Compound & Space group & Functional & Result \\
\hline
Li2CoN & C2/m & r2SCAN & cell volume V (32 atoms) 368.0 Å³ \\
Ta4Nb2Ga3C3 & C2/c & r2SCAN & unit cell volume (48 atoms) 684.5 Å³ \\
MgCdCu$_2$O$_4$ & No. 6 & PBEsol & unit-cell volume (8 atoms) 98.36 Å³ \\
GaNbSbO5 & P21/c & r²SCAN+rVV10 & volume of the conventional unit cell (32 atoms) 417.0 Å³; volume per atom 13.03 Å³ \\
Sc$_5$ZrPt$_4$ & No. 123 & r2SCAN & unit-cell volume (Z = 1) 189.0 Å³; volume per atom 18.90 Å³ \\
BaMgTe$_2$ & No. 26 & r²SCAN+rVV10 & volume of the conventional unit cell 339.0 Å³; number of atoms in the cell 8 \\
Hf3Nb2C5 & R-3m & LDA & volume of the unit cell (hexagonal axes, Z = 3) 345.7 Å³; volume per atom 11.52 Å³ \\
In$_2$B$_3$N$_5$ & No. 119 & HSE06 & unit cell volume 179.2 Å³; number of atoms in the cell 20 \\